Simulation summary

1. KZnP [P63/mmc], start: r²SCAN: GW (G0W0@r2SCAN) theoretical VBM–CBM gap 2.0 eV
2. Mg<sub>7</sub>Fe<sub>4</sub>O<sub>8</sub>(OH)<sub>10</sub> [No. 164]: r2SCAN+rVV10 theoretical min. direct gap 1.64 eV
3. Cs<sub>2</sub>SnBr<sub>4</sub>Cl<sub>2</sub> [No. 139]: DFT-PBEsol transverse wave speed c<sub>T</sub> in a polycrystalline solid 1.218 km/s, elastic Debye temperature θ<sub>D</sub> 124.7 K
4. Rb2Sb2Al2O7 [P-3m1]: DFT-PBEsol theoretical minimum vertical band gap 3.595 eV
5. Th4Si3Te2 [P-3m1]: DFT-PBEsol net magnetic moment μ 0.0 μB/atom
6. Li2Cd3 [P4/mbm]: DFT-r2SCAN α<sub>sol</sub> (flat surface) 19 %, −ε<sub>1</sub>/ε<sub>2</sub> at 300 nm 2.68, optical reflectance for 300 nm light 78 %, visible light transmittance of a film 10 nm thick 24 %, difference in reflectivity between polarization directions at a wavelength of 300 nm 2 points
7. LiAsF<sub>6</sub>·3H<sub>2</sub>O [No. 186]: r2SCAN+rVV10 crystal density 2.65 g/cm^3, energy relative to competing phases -3 meV/atom, cohesive energy 3.72 eV per atom
8. LiNi<sub>2</sub>Si [No. 225]: DFT-r2SCAN a 5.493 angstrom, crystal density 6.109 g/cm^3, average nearest-neighbor distance 2.378 angstrom
9. Lu<sub>2</sub>RuZn [No. 225]: anisotropic Eliashberg theory in r2SCAN Tc within anisotropic Migdal-Eliashberg theory at the r2SCAN level 0.0 K
10. AlBNAs [No. 160], uniaxial [0001] strain of -2%: DFT-HSE06 theoretical minimum vertical band gap 1.678 eV
11. Co<sub>2</sub>TiTa<sub>2</sub>Te<sub>4</sub> [No. 164]: r2SCAN+rVV10 crystal density 7.95 g/cm^3, energy relative to competing phases 42 meV/atom, cohesive energy 5.07 eV per atom, DOS at the Fermi level 0.23 per eV per atom
12. Lu3TaO4N2 [P1]: DFT-HSE06 E<sub>f</sub> -2.8 eV per atom